DFT results

Sr4SbP2 [I-42d, #122]
functional: r2SCAN
average DOS within approximately ±0.4 eV of the Fermi level: 0.782 states/eV per atom

K2AgMnBr5 [Cmc2_1, #36]
functional: r2SCAN+U+rVV10
E_above_hull: 25 meV per atom
density: 4.08 g/cc

MgRh4Zn2Al [P4/mmm, #123]
functional: r2SCAN
product of resistivity and electron mean free path along the least favourable axis: 9.85 ×10⁻¹⁶ Ω m²

BaYAgSe3 [Cmcm, #63]
functional: r2SCAN+rVV10 and r2SCAN
strongest IR peak position: 130 1/cm
intensity of the strongest IR band: 455 km/mol
sum of infrared (IR) band intensities: 1344 km/mol
highest longitudinal-optic (LO) polar mode frequency: 214 1/cm

Hf2ZrIrCu2Al3 [Amm2, #38]
functional: r2SCAN
interband ε_2 averaged over 800–2500 nm: 29

Tl2MoI2Cl4 [C2/m, #12]
functional: r2SCAN+U+rVV10
effective electron mass in the b direction: 1.4 m_e
electron effective mass along the c axis: 2.0 m_e

AgCuZnSiSe4 [I-4, #82]
functional: HSE12
calculated lowest direct band-gap energy E_dir: 1.822 eV

Dy3AgGeS7 [P6_3, #173], substitutional strontium impurity at the silver site, in the growth that favours it most
functional: r2SCAN with HSE06 band edges
defect formation energy at mid-gap: 2.97 eV

MoZr2N [C2/m]
functional: WC
average DOS within approximately ±0.4 eV of the Fermi level: 0.730 states/eV per atom

Ag4AuSn [Amm2, #38]
functional: r2SCAN
product of resistivity and electron mean free path along the least favourable axis: 16.3 ×10⁻¹⁶ Ω m²

HfRhZn [Cmcm, #63]
functional: r2SCAN
volume per atom: 16.5 Å³ per atom

LuCuS2 [P3m1, #156]
functional: r2SCANh
calculated bandgap: 2.33 eV